DFT results

According to r²SCAN+rVV10, the barium thulium indium selenide Ba2TmInSe5 (space group Cmc2_1) has a ratio of bulk to shear moduli (K/G) of 1.74, a longitudinal sound velocity of 3.48 km/s, a transverse speed of sound of 1.99 km/s, a mean sound speed of 2.21 km/s, a Debye temperature of 213 K and a κph,min of 0.44 W/m·K.
According to r²SCAN+rVV10, a-IZO (Zn:In = 74:26) (remark: a learned potential made the glass) has a ⟨Z*⟩ of In of 3.17 e, a ⟨Z*⟩ of O of -2.11 e and a ⟨Z*⟩ of Zn of 2.10 e.
According to HSE06+D3(BJ), Bi2Te3-type indium sesquitelluride (uniaxially strained by +1.5% along [11-20]) has a calculated Eg of 0.00 eV. As measured, unstrained In2Te3 (F-43m) has a band gap of 1.2 eV.
At the DFT (r2SCAN) level, the calcium aluminum osmium oxide Ca2AlOsO6 (space group P2_1/c) shows a formation energy per atom of -2.63 eV/atom.